Calculated properties

According to r2SCAN+rVV10, C₁₆H₁₄Cl₂O₃ [P2₁, monoclinic] has a d_NN(H–O) of 1.00 Å, a d_NN(C–H) of 1.08 Å, a d_NN(C–O) of 1.24 Å, a nearest-neighbour spacing d(C–C) of 1.39 Å and a d_NN(C–Cl) of 1.74 Å. At the r2SCAN+rVV10 level, AuSe₂Br₆ [P1̄, triclinic] shows an absolute value of the spin moment μ_S at the Au site (SOC included) of 0.23 Bohr magnetons. According to GFN1-xTB (tight binding), In₄P₃Sb [P4̄3m, cubic] has a lowest zone-centre optic mode frequency (negative when imaginary) of 23.14 cm⁻¹. According to DFT-r2SCAN, the Ba-Pt-Au compound Ba₂Pt₅Au₁₂ [R3̄m, rhombohedral] has an average QTAIM atomic volume of Ba of 23.4 Å³, an average QTAIM atomic volume of Pt of 18.2 Å³ and an average QTAIM atomic volume of Au of 19.5 Å³. At the r2SCAN+rVV10 level, Cmcm ZrSi2(001) on R-3c PrAlO3(10-14) (remark: this method failed a lab check: work of separation) shows a work of separation of 1.12 J m-2. According to DFT-r2SCAN, LiHgPO4 [P-421m] has a frequency of the most intense IR-active phonon of 959 cm⁻¹, an integrated IR intensity (strongest peak) of 1690 km/mol, a combined IR intensity of all vibrational modes of 4539 km/mol and a wavenumber of the highest-lying longitudinal polar phonon of 1106 cm⁻¹. At the DFT-r2SCAN level, PrRu₂Si₂ (praseodymium ruthenium silicide) [I4/mmm, tetragonal] shows a stiffness coefficient c11 of 276 GPa, a stiffness coefficient c12 of 116 GPa, a stiffness coefficient c13 of 76.4 GPa, a stiffness coefficient c33 of 180 GPa, a stiffness coefficient c44 of 82.8 GPa and a stiffness coefficient c66 of 121 GPa. At the r2SCAN+rVV10 level, NaPrTe₂ (sodium praseodymium telluride) [Fd3̄m, cubic] shows a Na root mean square displacement (1D RMSD) at 0 K of 0.078 Å, a Pr root mean square displacement (1D RMSD) at 0 K of 0.040 Å and a Te root mean square displacement (1D RMSD) at 0 K of 0.041 Å. At the DFT-r2SCAN level, the Mg-Zn-Sn compound Mg₆Zn₅Sn [Immm, orthorhombic] shows a Zn-3d N(E_F) per eV per Zn atom of 0.005, a Sn-5s N(E_F) per eV per Sn atom of 0.034 and a Sn-5p N(E_F) per eV per Sn atom of 0.39. At the DFT-r2SCAN level, the Li-Mg compound Li₃Mg₁₃ [Amm2, orthorhombic] shows a N(E_F) of 0.34 per eV per atom. At the DFT-r2SCAN level, Hf4NiGe [I422] shows a Ni quadrupolar coupling magnitude of 6.48 MHz, a Ni NQR frequency ν_NQR (highest line) of 3.24 MHz, an electric field gradient (EFG) V_zz at germanium nuclei of 8.70 ×10²¹ V/m², a (V_xx − V_yy)/V_zz at the Ge site of 0.00, a Ge quadrupolar coupling magnitude of 41.2 MHz and a Ge NQR frequency ν_NQR (highest line) of 6.87 MHz. At the DFT-r2SCAN level, the NaBS₂(112̄0) surface [R3̄c, rhombohedral] (outermost layer Na (out of Na₂S), subsurface NaS (out of Na₂S) and S) shows a half the trace of the surface stress tensor (tensile positive) of -0.1 N/m.